With r²SCAN+rVV10, we obtain for amorphous Si68Li21Y11 oxide (remark: a learned potential made the glass) a vibrational entropy at room temperature of 1.84 k_B per atom and an energy of zero-point motion of 95.6 meV per atom. With r²SCAN, we obtain for Ce₃NS₃ (space group Pnma) an energy above hull (E_hull) of 0.0 meV per atom, a cohesive energy of the solid of 5.93 eV/atom, a Fermi-level density of states of 0.34 per eV per atom, an unrenormalised electronic heat capacity coefficient of 5.60 mJ/(mol K²) and a density of 5.41 g/cm³. With PBEsol+DMFT, we obtain for γ-FeSi₂ a Sommerfeld constant of 9.309 mJ/(mol K²). With r²SCAN, we obtain for DyTiGe (space group P4/nmm) an energy above hull (E_hull) of 0.0 meV per atom, a Fermi-level density of states of 0.37 per eV per atom, an unrenormalised electronic heat capacity coefficient of 2.64 mJ/(mol K²), a density of 7.49 g/cm³ and a total mag. moment w/o 4f contribution of 0.48 μB per formula unit. Calculations on FeSnAl (space group I4mm) with PBEsol+DMFT yield a Sommerfeld constant of 31.65 mJ/(mol K²). Calculations on rock-salt TaC (space group Fm-3m) with PBEsol + spin-orbit coupling yield a superconducting energy gap of 1.2 meV, a superconducting gap spread of 25 %, a London penetration length of 32 nm, a SC coherence length (ξ) of 91 nm, an electronic heat capacity coefficient renormalised by electron-phonon coupling of 2.6 mJ/(K² mol of formula units) and a spin-summed density of states at the Fermi energy of 0.31 per eV per atom. Experiment gives TaC (Fm-3m) a Sommerfeld coefficient of 3.2 mJ/(mol K²) (B1, low-temperature specific heat). With PBEsol+DMFT, we obtain for Y₃CoTe (space group P2₁/m) ([010]–[100] shear strain: +4.5%) a Sommerfeld constant of 7.150 mJ/(mol K²). Calculations on SrPd₄In₈ (space group I4/mmm) with r²SCAN yield an energy above hull (E_hull) of 66 meV per atom, a cohesive energy of the solid of 3.38 eV/atom, a Fermi-level density of states of 0.35 per eV per atom, an unrenormalised electronic heat capacity coefficient of 10.8 mJ/(mol K²) and a density of 8.79 g/cm³. With r²SCAN, we obtain for SrPdAgZn (space group R3m) an energy above hull (E_hull) of 59 meV per atom, a cohesive energy of the solid of 2.99 eV/atom, a Fermi-level density of states of 0.39 per eV per atom, an unrenormalised electronic heat capacity coefficient of 3.72 mJ/(mol K²) and a density of 6.65 g/cm³. With r²SCAN, we obtain for ZrCo₄P₂ (space group P4₂/mnm) an energy above hull (E_hull) of 73 meV per atom, a cohesive energy of the solid of 5.17 eV/atom, a Fermi-level density of states of 0.53 per eV per atom, an unrenormalised electronic heat capacity coefficient of 8.82 mJ/(mol K²) and a density of 7.70 g/cm³. With r²SCAN, we obtain for ordered ZnGa₂.₂₅Al₂.₇₅ (space group Cmmm) an energy above hull (E_hull) of 112 meV per atom, a cohesive energy of the solid of 2.84 eV/atom, a Fermi-level density of states of 0.33 per eV per atom, an unrenormalised electronic heat capacity coefficient of 4.68 mJ/(mol K²) and a density of 4.92 g/cm³. Calculations on Pd3Sn2P (space group Cmc21) with r²SCAN yield an energy above hull (E_hull) of 41 meV per atom, a cohesive energy of the solid of 4.17 eV/atom, a Fermi-level density of states of 0.30 per eV per atom, an unrenormalised electronic heat capacity coefficient of 4.26 mJ/(mol K²), a density of 8.93 g/cm³ and a formation enthalpy with spin-orbit coupling of -0.464 eV/atom. With PBEsol+DMFT, we obtain for NbSn (space group I4/mmm) ([001] axis strained uniaxially by -0.8%) a Sommerfeld constant of 4.256 mJ/(mol K²). With r²SCAN, we obtain for CaIn₆Bi (space group Cmmm) a cohesive energy of the solid of 2.50 eV/atom, a Fermi-level density of states of 0.50 per eV per atom, an unrenormalised electronic heat capacity coefficient of 9.44 mJ/(mol K²), a density of 7.07 g/cm³ and a formation enthalpy with spin-orbit coupling of -0.154 eV/atom. Calculations on MgFe₄Pt₅ (space group P4/mmm) with r²SCAN yield an energy above hull (E_hull) of 22 meV per atom, a cohesive energy of the solid of 5.31 eV/atom, a Fermi-level density of states of 0.57 per eV per atom, an unrenormalised electronic heat capacity coefficient of 13.3 mJ/(mol K²), a density of 14.3 g/cm³ and a formation enthalpy with spin-orbit coupling of -0.415 eV/atom. Calculations on Ca₂Zn₂In (space group Cmmm) with r²SCAN yield an energy above hull (E_hull) of 28 meV per atom, a cohesive energy of the solid of 2.30 eV/atom, a Fermi-level density of states of 0.46 per eV per atom, an unrenormalised electronic heat capacity coefficient of 5.45 mJ/(mol K²) and a density of 4.50 g/cm³.